YLuCu4O8 in I-4 by PBEsol+DMFT -> electronic heat capacity coefficient γ 39.34 mJ/(mol K²)